DFT results

Compound	Symmetry	Functional	Distance to the next valence band [eV]
cadmium indium bromide (CdIn2Br4)	No. 55	r2SCAN+rVV10	0.00
thallium dysprosium thulium sulfide (Tl4Dy3TmS8)	No. 166	r2SCAN+rVV10	0.81
cesium magnesium hydride (CsMgH3)	No. 166	r²SCAN	0.19
C14H14IN3O3S	No. 2	r2SCAN+rVV10	0.04